| crystal | symmetry | theory | result |
|---|---|---|---|
| MnZnSe2 | Pmn2_1, orthorhombic | HSE06 | theoretical VBM–CBM gap 2.52 eV |
| BiMnSe2 | R-3m | r2SCAN+rVV10 | elastic shear modulus 15.1 GPa; elastic modulus (E) 41.8 GPa; Poisson coefficient 0.39; density ρ 7.06 g/cm3; bulk modulus under hydrostatic loading 57.9 GPa; universal anisotropy factor AU 9.9 |